DFT-HSE06 run on 2H-WSe2 [P63/mmc], P on Se's site next to interstitial H finished: pair binding energy (> 0 is attractive) for p-type limit, E_F = E_v = 1.32 eV, pair binding energy (> 0 is attractive) for E_F = E_v + E_g/2 = 1.46 eV, pair binding energy (> 0 is attractive) for n-type limit, E_F = E_c = 1.19 eV, pair binding energy (> 0 is attractive) for neutral pair from neutral constituents = 2.50 eV